At the r2SCAN+rVV10 level, a self-trapped hole polaron in Cd2Mg2SeTe3 (C2) (remark: no self-trapped carrier was found) shows a trapping energy of 0.00 eV.
According to DFT (r2SCAN), a self-trapped hole polaron in C2Cs2Pt (P-3m1) (remark: no self-trapped carrier was found) has a trapping energy of 0.00 eV.
According to DFT (r2SCAN), electron self-trapping in CdCu2GeS3Se (Cm) (remark: no self-trapped carrier was found) has a trapping energy of 0.00 eV.
According to DFT (r2SCAN), electron self-trapping in brownmillerite GaO5ScSr2 has a trapping energy of 0.18 eV, a level below conduction band of 2.00 eV and a distortion energy of 1.82 eV.
At the DFT (r2SCAN) level, electron self-trapping in Cd5OS4 (I-4m2) (remark: no self-trapped carrier was found) shows a trapping energy of 0.00 eV.
According to r2SCAN+rVV10, a self-trapped hole in AgMg2GaTe4 (I-42m) (remark: no self-trapped carrier was found) has a trapping energy of 0.00 eV.
At the DFT (r2SCAN) level, electron self-trapping in lithium cyanamide (I4/mmm) (remark: no self-trapped carrier was found) shows a trapping energy of 0.00 eV.
According to r2SCAN+rVV10, electron self-trapping in BiInS3 (P21/m) (remark: no self-trapped carrier was found) has a trapping energy of 0.00 eV.
According to DFT (r2SCAN), a self-trapped hole polaron in Al2Ga3P3S3 (Pmm2) has a trapping energy of 0.14 eV, a level above valence band of 0.73 eV, a distortion energy of 0.59 eV and a hopping barrier of 0.03 eV.
According to DFT (r2SCAN), a self-trapped hole polaron in F7K3Zn2 (I4/mmm) has a trapping energy of 0.93 eV, a level above valence band of 2.55 eV, a distortion energy of 1.62 eV and a hopping barrier of 0.30 eV.
According to DFT (r2SCAN), electron self-trapping in BeNa2O4Si (P21/c) (remark: no self-trapped carrier was found) has a trapping energy of 0.00 eV.
At the DFT (r2SCAN) level, a self-trapped hole polaron in AgAsO4Sr (Cmcm) shows a trapping energy of 0.76 eV, a level above valence band of 2.05 eV, a distortion energy of 1.29 eV and a hopping barrier of 0.43 eV.
At the DFT (r2SCAN) level, electron self-trapping in O9P2Te2 (Cc) shows a trapping energy of 1.18 eV, a level below conduction band of 3.00 eV, a distortion energy of 1.82 eV and a hopping barrier of 0.61 eV.
According to r2SCAN+rVV10, electron self-trapping in 2H-tungsten disulfide (remark: no self-trapped carrier was found) has a trapping energy of 0.00 eV.
According to DFT (r2SCAN), a self-trapped hole polaron in lanthanum disilicate (P1) has a trapping energy of 1.00 eV, a level above valence band of 2.34 eV and a distortion energy of 1.34 eV.
At the DFT (r2SCAN) level, electron self-trapping in ilmenite-type magnesium metastannate (remark: no self-trapped carrier was found) shows a trapping energy of 0.00 eV.
At the DFT (r2SCAN) level, electron self-trapping in devitrite (Ca3Na2O16Si6) (remark: no self-trapped carrier was found) shows a trapping energy of 0.00 eV.
According to DFT (r2SCAN), electron self-trapping in AgAsMgO4 (I-4) (remark: no self-trapped carrier was found) has a trapping energy of 0.00 eV.
According to DFT (r2SCAN), electron self-trapping in sodium thiosulfate (P21/c) has a trapping energy of 2.16 eV, a level below conduction band of 4.48 eV and a distortion energy of 2.32 eV.
At the r2SCAN+rVV10 level, a self-trapped electron in RbTi2Br9 (P2/c) shows a trapping energy of 0.24 eV, a level below conduction band of 0.64 eV and a distortion energy of 0.40 eV.
According to DFT (r2SCAN), electron self-trapping in C2LiO2 (C2/m) has a trapping energy of 0.49 eV, a level below conduction band of 1.32 eV, a distortion energy of 0.83 eV and a hopping barrier of 0.05 eV.